Computed values

| Formula | Space group | Functional | Result |
|---|---|---|---|
| K2GdF5 | I4mm | r2SCAN+rVV10 | conventional cell volume (16 atoms) 447.0 Å³ |
| NiPt14Sb | Cmmm | r2SCAN | conventional cell volume (32 atoms) 497.0 Å³; volume per atom 15.53 Å³ |